First-principles data

Calculations on HfS2Sn (No. 166) with LDA yield a volume of the conventional unit cell (hexagonal axes) of 265.0 Å³ and a number of formula units Z of 3.